Simulation summary

Mo substituting for V in Ti4VN4 [I4/m] (1 in 4) was studied in r2SCAN meta-GGA (remark: doubtful: it includes the strain energy of another functional's geometry), where its substitutional energy equals 0.83 eV.

An arsenic substitutional on phosphorus in In3N2P [Cc] (1 in 6) was studied in r2SCAN meta-GGA, where its substitutional energy equals 0.20 eV.

Within r2SCAN meta-GGA, Au substituting for Ti in TiS [P-6m2] (1 in 18) is found to have a substitutional energy of 4.66 eV.

A nickel substitutional on rhodium in Mg2NbRh4In [P4/mmm] (1 in 16) was studied in r2SCAN meta-GGA, where its substitutional energy equals 1.17 eV.

An indium substitutional on gallium (12-fold site) in LaRhGa5 [P4/mmm] (1 in 20) was studied in PET-MAD-S 1.6 (machine-learned potential), where its substitutional energy equals -0.03 eV.

A gold substitutional on platinum (site 2 of 4) in TiPt4Ni3Si8 [Pm] (1 in 8) was studied in GGA-PBEsol, where its substitutional energy equals 1.52 eV.

An iron substitutional on nickel in CoNiCuAl3 [P4mm] (1 in 4) was studied in r²SCAN+rVV10 (remark: doubtful: it includes the strain energy of another functional's geometry), where its substitutional energy equals 0.89 eV.

A lithium substitutional on gallium in B1 gallium mononitride (1 in 27) was studied in GGA-PBEsol, where its substitutional energy equals 0.77 eV.

Within r²SCAN+D3(BJ)-ATM, a zinc substitutional on cadmium in Cu2CdSiS2Se2 [C2] (1 in 4) is found to have a substitutional energy of -0.07 eV.

A chlorine substitutional on oxygen (site 1 of 2) in Mg2ScNbO6 [R3] (1 in 24) was studied in AM05 (remark: doubtful: it includes the strain energy of another functional's geometry), where its substitutional energy equals 4.38 eV.

Within DFT-LDA, a phosphorus substitutional on tellurium (site 1 of 3) in ordered Cd0.5Hg0.5S0.25Te0.75 [Pmm2] (1 in 12) (remark: doubtful: it includes the strain energy of another functional's geometry) is found to have a substitutional energy of 0.93 eV.

An arsenic substitutional on antimony in A15 V3Sb [Pm-3n] (1 in 8) was studied in vdW-DF-cx (remark: doubtful: it includes the strain energy of another functional's geometry), where its substitutional energy equals -0.82 eV.

Within PET-MAD-S 1.6 (machine-learned potential), an antimony substitutional on phosphorus in GaAl5PAs5 [Pmm2] (1 in 4) is found to have a substitutional energy of 0.97 eV.

A germanium substitutional on silicon in C3S (Ca3SiO5) [P63mc] (1 in 4) was studied in GGA-PBEsol, where its substitutional energy equals 3.56 eV.

An yttrium substitutional on hafnium in Hf4AlP [P4/mcc] (1 in 16) was studied in TM, where its substitutional energy equals 0.87 eV.

S substituting for Te (site 1 of 2) in Be4SeTe3 [P-4m2] (1 in 24) was studied in DFT-LDA (remark: doubtful: it includes the strain energy of another functional's geometry), where its substitutional energy equals -1.31 eV.